First-principles data

When electrons in CaAu2GeSe4 (space group I222) is calculated with HSE06 + SOC, the highest power factor over relaxation time (300 K) is 4.8 ×10¹⁰ W/(m K² s), the highest power factor over relaxation time (600 K) is 14 ×10¹⁰ W/(m K² s) and the highest power factor over relaxation time (900 K) is 24 ×10¹⁰ W/(m K² s).